{"compound": "BaAgSi3", "space_group": "I4mm", "method": "HSE06", "density of states within about 0.2 eV of the Fermi level [states/eV per atom]": 0.180}
{"compound": "Ga2InN2As", "space_group": "P3m1", "system": "+2.4% (10-10) biaxial strain", "method": "LDA", "density of states within about 0.2 eV of the Fermi level [states/eV per atom]": 0.107}
{"compound": "Co4RuFeSc2C2", "space_group": "I4/mmm", "method": "r2SCAN", "density of states within about 0.2 eV of the Fermi level [states/eV per atom]": 0.443, "spin polarisation near the Fermi level [%]": 43.66, "largest spin moment on one atom [μB]": 1.851}
{"compound": "Ti2NbGeSi5", "space_group": "C2", "method": "HSE06", "density of states within about 0.2 eV of the Fermi level [states/eV per atom]": 0.238}
{"compound": "Al5Ni2Ti", "space_group": "I4/mmm", "method": "PBEsol", "density of states within about 0.2 eV of the Fermi level [states/eV per atom]": 0.305}
{"compound": "CuPt3Ge6", "space_group": "R-3m", "system": "uniaxial strain ∥ [0001]: +3%", "method": "PBEsol", "density of states within about 0.2 eV of the Fermi level [states/eV per atom]": 0.351, "energy relative to the unstrained cell [meV/atom]": 7.441, "uniaxial stress, positive in tension [GPa]": 4.540}
{"compound": "Ta2CoAg", "space_group": "Pmm2", "system": "on the lattice of Mo2CoAg", "method": "r2SCAN", "density of states within about 0.2 eV of the Fermi level [states/eV per atom]": 0.919, "mean Fermi velocity [10⁵ m/s]": 3.012}
{"compound": "CrCo5", "space_group": "P-62m", "method": "PBEsol", "remark": "doubtful", "density of states within about 0.2 eV of the Fermi level [states/eV per atom]": 1.067, "spin polarisation near the Fermi level [%]": -21.01, "shear modulus (Hill average) [GPa]": 141.2, "Young's modulus (Hill average) [GPa]": 355.4, "elastic constant C11 [GPa]": 432.9, "elastic constant C12 [GPa]": 162.0}
{"compound": "TaPt2S6", "space_group": "C2/m", "system": "at the lattice parameters of Zr2TaS6", "method": "r²SCAN+rVV10", "density of states within about 0.2 eV of the Fermi level [states/eV per atom]": 0.524}
{"compound": "Cu2Ni", "space_group": "I4/mmm", "system": "at the lattice parameters of NiAu2", "method": "r2SCAN", "remark": "doubtful: the average over energy may be far from the value at the Fermi level itself, and can even change the other way", "density of states within about 0.2 eV of the Fermi level [states/eV per atom]": 0.888, "mean Fermi velocity [10⁵ m/s]": 3.171}
{"compound": "VN2S6", "space_group": "R3", "system": "+0.75% biaxial strain in the (0001) plane", "method": "vdW-DF-cx", "density of states within about 0.2 eV of the Fermi level [states/eV per atom]": 0.401}
{"compound": "NiTa3Ge2Si2", "space_group": "Pmm2", "method": "r2SCAN", "density of states within about 0.2 eV of the Fermi level [states/eV per atom]": 0.349}